Computed values

Cu (Fm-3m) | r2SCANh | conventional cell volume: 46.00 Å³ | number of atoms in the cell: 4